DFT results

- Mo$_{2}$O$_{6}$W (C222, #21): PBEsol+DMFT Sommerfeld constant 23.598 mJ/(mol K²)
- AlNTi (I$\bar{4}$m2, #119): PBEsol+DMFT Sommerfeld constant 6.651 mJ/(mol K²)
- BaCaCu4O6 (P21/m): PBEsol+DMFT (remark: doubtful: the run may have ended in a false, metastable or unconverged electronic or spin state) Sommerfeld constant 7.92 mJ/(mol K²)
- PtS$_{2}$Te$_{2}$Ti (P1, #1): PBEsol+DMFT Sommerfeld constant 1.992 mJ/(mol K²)
- Pd4Ag (Immm), (001) surface, 6.9 Å film: PBEsol+DMFT Sommerfeld constant 25.740 mJ/(mol K²)
- InNiRuZr (F$\bar{4}$3m, #216): PBEsol+DMFT Sommerfeld constant 9.260 mJ/(mol K²)
- NiPdZn10 (Imm2), +1.5% uniaxial strain along [010]: PBEsol+DMFT Sommerfeld constant 8.65 mJ/(mol K²)
- HfSbV (I4/mmm, #139): PBEsol+DMFT Sommerfeld constant 4.173 mJ/(mol K²)